DFT results

1. sodium peroxide (NaO) in Cmce, #64: DFT (PBEsol) lattice constant a 6.005 Å, lattice constant b 6.148 Å, lattice constant c 5.594 Å, density 2.508 g/cm³, mean distance to the nearest neighbour 1.924 Å; vs observed: NaO (hexagonal, P-62m): density = 2.55 g/cm³
2. Ag12Al5Ga in P-62m: r2SCAN meta-GGA lattice constant a 7.732 Å, lattice constant c 5.734 Å, density 8.385 g/cm³, mean distance to the nearest neighbour 2.754 Å